Calculated properties

r2SCAN meta-GGA run on Rh3Ga2Ge5 (space group Fmm2) finished: total magnetic moment = 0.00 μB/formula unit
HSE06 hybrid DFT run on VPtS3Te (space group P3m1) (remark: another spin order may be lower) finished: total spin moment per formula unit = 1.40 μB
PBE0 run on caesium perrhenate (CsReO4) (space group I41/a) finished: magnetic moment per formula unit = 0.00 μB
r2SCAN meta-GGA run on YCr4C4 (space group P42/nmc) finished: net magnetic moment = 0.00 μB per formula unit
r²SCAN+rVV10 run on Cu2BeSiTe4 (space group I-4) finished: total spin moment = 0.00 μB/formula unit
r2SCAN meta-GGA run on CeZnSn (space group P63/mmc) finished: magnetic moment per formula unit = 0.00 μB
r2SCAN meta-GGA run on La6NiSn2 (space group Immm) finished: total magnetic moment per formula unit = 0.00 Bohr magnetons
r2SCAN meta-GGA run on NaSr5Mn6O18 (space group P63) finished: magnetic moment per formula unit = 0.00 μB